Calculations on Mg₂Pt₃Zn₃ [Amm2] with PET-MAD-S 1.6 (machine-learned potential) yield a lowest optical phonon at the zone centre (negative if imaginary) of 63.39 cm⁻¹.

Calculations on ZnMoO4 [I41/a] with vdW-DF-cx yield a lowest optical phonon at the zone centre (negative if imaginary) of 46.75 cm⁻¹.